Computed values

At the r2SCAN level, K₆Na₃Al₃H₄F₁₄ in Immm, orthorhombic shows a self-trapped hole (STH) binding energy of 0.98 eV and a self-trapped hole (STH) level above Ev of 3.16 eV.